r²SCAN predicts that ZnAgAu₂ (space group Fm3̄m) (at 16 GPa) has a lowest optical phonon frequency at Γ (imaginary shown as negative) of 112.2 1/cm. MACE-MPA-0 (machine-learned potential) gives NiRu6Al (space group P4/mmm) a lowest optical phonon frequency at Γ (imaginary shown as negative) of 74.06 1/cm. PET-OMAD-S+D3(BJ) (machine-learned potential) gives GeGaAsSe (space group P3m1) a lowest optical phonon frequency at Γ (imaginary shown as negative) of 49.04 1/cm. vdW-DF3-opt2 gives beta-KrF2 (space group P42/mnm) a lowest optical phonon frequency at Γ (imaginary shown as negative) of 40.49 1/cm. HSE12 predicts that AcSCl (space group F4̄3m) ((111) biaxial strain, ε = -0.5%) has a lowest optical phonon frequency at Γ (imaginary shown as negative) of 152.7 1/cm. r²SCAN gives SiS2 (space group Pna21) (+0.75% biaxial strain in the (001) plane) a lowest optical phonon frequency at Γ (imaginary shown as negative) of 94.44 1/cm. r²SCAN predicts that ordered Mg₀.₂₅Zn₀.₇₅Te (space group R3m) has a lowest optical phonon frequency at Γ (imaginary shown as negative) of 31.99 1/cm. GGA-PBEsol predicts that LiNiYSi₂ (space group I4̄m2) has a lowest optical phonon frequency at Γ (imaginary shown as negative) of 150.3 1/cm. GGA-PBEsol predicts that Pd₅Mn (space group Cmmm) has a lowest optical phonon frequency at Γ (imaginary shown as negative) of 128.3 1/cm. r²SCAN gives BiCuNa₂ (space group Cmcm) a lowest optical phonon frequency at Γ (imaginary shown as negative) of 49.45 1/cm. EAM (force field) predicts that PtCo₂Fe₅ (space group R3m) has a lowest optical phonon frequency at Γ (imaginary shown as negative) of 114.2 1/cm. r²SCAN predicts that Sn₃Ge₁₁ (space group R3m) (remark: metallic, and in good metals electrons carry most of the heat; the lattice part leaves out scattering by electrons, so may be too high) has a lowest optical phonon frequency at Γ (imaginary shown as negative) of 32.05 1/cm, a mean phonon thermal conductivity κph at a temperature of 300 K of 22.16 W/mK, a phonon thermal conductivity perpendicular to the c-axis at 300 K of 24.69 W/mK, a lattice thermal conductivity in the c direction at 300 K of 17.08 W/mK and a mean κ_lat of the monoisotopic crystal at T = 300 K of 24.33 W/mK.